Ba2NiH4 [C2/c] by DFT-r2SCAN → electron density of states mass 1.2 m_e, effective density of conduction states at 300 K 3.5e+19 per cm³, distance to the next conduction band 0.01 eV, hole mass 2.7 m_e, hole density of states mass 3.5 m_e, effective density of valence states at 300 K 1.7e+20 per cm³
monoclinic HfO2 [P21/c], Ca on Hf's site next to interstitial Li by DFT-HSE06 → binding energy (positive if they attract) (Ca_Hf(-2) + Li_i(+1) → Ca_Hf–Li_i(-1)) 0.77 eV
Sr4CaO5 [R-3m] by DFT-r2SCAN → density 4.75 g/cm³, cohesive energy 5.34 eV/atom
Pd2B [Pnnm], -3.6% biaxial strain in the (100) plane by DFT-r2SCAN → lowest optical phonon at the zone centre (negative if imaginary) 86.23 cm⁻¹
CuZn3 [P63/mmc], interstitial H by DFT-r2SCAN → binding energy of one added H atom -0.94 eV, volume that one added H atom takes up 5.7 Å³, change of the cell's net moment with one H atom added 0.00 μB
Sr3PbNiO6 [R-3c] by DFT-HSE06 → computed least direct gap 2.18 eV, computed band gap with spin-orbit coupling 2.14 eV
HfBi [P213] by HSE12 → density of states within about 0.2 eV of the Fermi level 0.326 states/eV per atom, shear modulus (Hill average) 55.16 GPa, Young's modulus (Hill average) 141.3 GPa, elastic constant C11 210.8 GPa, elastic constant C12 55.49 GPa, elastic constant C44 43.76 GPa
amorphous Ta2O5, interstitial Ti, mean over sites by DFT-HSE06 (remark: this method failed its lab check; a learned potential made the glass; only 2 of 6 sites gave a value) → effective correlation energy U (charge +1) 0.89 eV